Computed values

Q: What does r2SCAN give for the a-HfO2/crystalline HfScN2 interface, interfacial oxygen 4.5 nm⁻² (remark: a learned potential made the glass)?
A: The vacuum work function of the electrode cleaved from the insulator is 5.197 eV.

Task: estimate the r2SCAN result for the a-Al2O3/MoY interface (remark: a learned potential made the glass).
Answer: vacuum work function of the electrode cleaved from the insulator 2.90 eV and unrelaxed work of adhesion 2.98 J/m^2

Q: What does r2SCAN give for the a-ZrO2/largely disordered Al3Sr interface, interfacial oxygen 2 nm⁻² (remark: a learned potential made the glass)?
A: The vacuum work function of the electrode cleaved from the insulator is 3.281 eV and the unrelaxed work of adhesion is 2.793 J/m^2.

Q: What does r2SCAN give for Zn3Si on amorphous ZrO2 (remark: a learned potential made the glass)?
A: The vacuum work function of the electrode cleaved from the insulator is 4.234 eV and the unrelaxed work of adhesion is 1.069 J/m^2.

Q: What does r2SCAN give for the a-ZrO2/largely disordered Ba interface, interfacial oxygen 2 nm⁻² (remark: a learned potential made the glass)?
A: The vacuum work function of the electrode cleaved from the insulator is 2.493 eV and the unrelaxed work of adhesion is 3.258 J/m^2.

Task: estimate the r2SCAN result for the a-HfO2/Pt3Mg interface (remark: a learned potential made the glass).
Answer: vacuum work function of the electrode cleaved from the insulator 3.86 eV and unrelaxed work of adhesion 2.34 J/m^2

Task: estimate the r2SCAN result for the a-HfO2/HfSi interface (remark: a learned potential made the glass).
Answer: vacuum work function of the electrode cleaved from the insulator 3.59 eV and unrelaxed work of adhesion 2.55 J/m^2

Q: What does r2SCAN give for the a-Al2O3/FePb interface (remark: a learned potential made the glass)?
A: The vacuum work function of the electrode cleaved from the insulator is 3.921 eV and the unrelaxed work of adhesion is 0.237 J/m^2.

Task: estimate the r2SCAN result for the a-HfO2/GaRu interface (remark: a learned potential made the glass).
Answer: vacuum work function of the electrode cleaved from the insulator 4.32 eV and unrelaxed work of adhesion 1.19 J/m^2

Q: What does r2SCAN give for the a-HfO2/Ir3Au interface (remark: a learned potential made the glass)?
A: The vacuum work function of the electrode cleaved from the insulator is 4.99 eV and the unrelaxed work of adhesion is 1.01 J/m^2.

Task: estimate the r2SCAN result for the a-ZrO2/largely disordered La3Cr interface, interfacial oxygen 2 nm⁻² (remark: a learned potential made the glass).
Answer: vacuum work function of the electrode cleaved from the insulator 2.745 eV and unrelaxed work of adhesion 4.377 J/m^2

Q: What does r2SCAN give for the a-ZrO2/OsTi interface (remark: a learned potential made the glass)?
A: The vacuum work function of the electrode cleaved from the insulator is 3.65 eV and the unrelaxed work of adhesion is 3.67 J/m^2.

Q: What does r2SCAN give for crystalline Pd3Zr on amorphous HfO2 (remark: a learned potential made the glass)?
A: The vacuum work function of the electrode cleaved from the insulator is 3.947 eV and the unrelaxed work of adhesion is 3.060 J/m^2.

Task: estimate the r2SCAN result for the a-ZrO2/Zr3Cu interface (remark: a learned potential made the glass).
Answer: vacuum work function of the electrode cleaved from the insulator 3.49 eV and unrelaxed work of adhesion 3.79 J/m^2

Task: estimate the r2SCAN result for the a-Al2O3/BaW interface (remark: a learned potential made the glass).
Answer: vacuum work function of the electrode cleaved from the insulator 2.28 eV and unrelaxed work of adhesion 2.16 J/m^2

Q: What does r2SCAN give for the a-Al2O3/W3Cd interface (remark: a learned potential made the glass)?
A: The vacuum work function of the electrode cleaved from the insulator is 4.08 eV and the unrelaxed work of adhesion is 1.25 J/m^2.

Task: estimate the r2SCAN result for the a-HfSiO4/largely disordered AlPt interface, interfacial oxygen 2 nm⁻² (remark: a learned potential made the glass).
Answer: vacuum work function of the electrode cleaved from the insulator 4.803 eV and unrelaxed work of adhesion 2.325 J/m^2

Task: estimate the r2SCAN result for the a-ZrO2/HfRu interface (remark: a learned potential made the glass).
Answer: vacuum work function of the electrode cleaved from the insulator 3.70 eV and unrelaxed work of adhesion 3.70 J/m^2

Task: estimate the r2SCAN result for the a-ZrO2/crystalline Zr3Tl interface (remark: a learned potential made the glass).
Answer: vacuum work function of the electrode cleaved from the insulator 3.555 eV and unrelaxed work of adhesion 4.181 J/m^2

Task: estimate the r2SCAN result for the a-Al2O3/Ir3Al interface (remark: a learned potential made the glass).
Answer: vacuum work function of the electrode cleaved from the insulator 4.60 eV and unrelaxed work of adhesion 2.02 J/m^2

Task: estimate the r2SCAN result for the a-HfSiO4/largely disordered CrHf interface, interfacial oxygen 4.5 nm⁻² (remark: a learned potential made the glass).
Answer: vacuum work function of the electrode cleaved from the insulator 3.835 eV